Q: What does r2SCAN give for Co₄P₂Y in P4₂/mnm, no. 136?
A: The formation energy is -0.7 eV per atom.

Task: estimate the r2SCAN result for DyGa₆ in P4/nbm, no. 125.
Answer: electrons per atom (filled shells, Dy 5d) 2.2, band centre from the Fermi level (filled shells, Dy 5d) -2.64 eV, electrons per atom (filled shells, Ga 4s) 1.0, band centre from the Fermi level (filled shells, Ga 4s) -6.58 eV, electrons per atom (filled shells, Ga 4p) 2.0 and band centre from the Fermi level (filled shells, Ga 4p) -3.94 eV

Task: estimate the PET-OMAD-S (machine-learned potential) result for Ga₅P₃Sb₂ in R3m, no. 160 (constrained to the In₅P₃Sb₂ lattice) (remark: without LO-TO splitting).
Answer: highest zone-center phonon 277 cm⁻¹

Task: estimate the r2SCAN result for A-La₂O₃.
Answer: mean phonon frequency (La) 138 cm-1 and mean phonon frequency (O) 329 cm-1

Task: estimate the PET-OMat-S (machine-learned potential) result for Co₆Sc₃TiZr₂ in Cmmm, no. 65 (+2.4% biaxial strain parallel to (001)).
Answer: lowest optical phonon at the zone centre (negative if imaginary) 88.47 cm⁻¹

Task: estimate the r2SCAN result for F₆PdSr in R3̄, no. 148.
Answer: electron effective mass 4.00 electron masses

Task: estimate the r2SCAN result for B₂C₆Ca in Fmm2, no. 42 (for T = 600 K).
Answer: median speed (heat carriers along the worst direction) 4.4 km/s and median lifetime (heat carriers along the worst direction) 4.7 ps

Task: estimate the r2SCAN result for TaNb4Si3 in I4/mcm.
Answer: formation energy -0.7 eV per atom